First-principles data

With GGA-PBEsol, we obtain for Ag₂Cu₃Al₃ (space group C2/m) a conventional cell volume (Z = 2) of 225.9 Å³. With GGA-PBEsol, we obtain for NbMoN₂ (space group P3̄m1) a conventional cell volume (Z = 1) of 40.64 Å³. With GGA-PBEsol, we obtain for ZrMoC₂ (space group P4/mmm) a volume of the conventional unit cell of 45.03 Å³ and a number of formula units Z of 1. Calculations on Ta₂Ni₈Cu₂Zn₅Al₃ (space group R3m) with r²SCAN yield a conventional cell volume (hexagonal axes) of 745.8 Å³, a number of formula units Z of 3 and a volume per atom of 12.43 Å³.